Compound	Symmetry	System	Theory	avg. phonon linewidth/frequency (300 K, BTE, ML potential) [%]	Proportion of lattice thermal conductivity due to interband phonon tunnelling at 300 K (Boltzmann transport, machine-learned interatomic potential) [%]	Relative contribution of four-phonon processes to the scattering of heat-carrying modes at 300 K, from the Boltzmann transport equation with a machine-learned potential [%]	MFP below which phonons contribute 50% of κ_lat at 300 K (ML potential, BTE) [nm]
triclinic MgMn2(PO4)2	#2	temperature: 300	Boltzmann equation in PET-OMat, on a structure that the potential relaxed and DFT didn't	2.94	9.13	7.7	15.2